Computed values

crystal; symmetry; system; method; electronic specific heat coefficient Cel/T [mJ/(mol K²)]
Mo2Hf2C3; No. 12; -; PBEsol+DMFT; 7.406
CuCoTi; No. 107; -; PBEsol+DMFT; 10.626
Co2IrCr; No. 63; (001)-oriented surface, 6.0 Å slab; PBEsol+DMFT; 22.436
CuRuCa2O6; No. 146; -; PBEsol+DMFT; 54.63
LuCuCoAs2; F222; -; PBEsol+DMFT; 6.705
Cu3Co4Ti; No. 139; under 9 GPa pressure; PBEsol+DMFT; 85.60
Fe3Pb2Ge; P-6m2; -; PBEsol+DMFT; 182.82
FeYSi; No. 129; -; PBEsol+DMFT; 7.128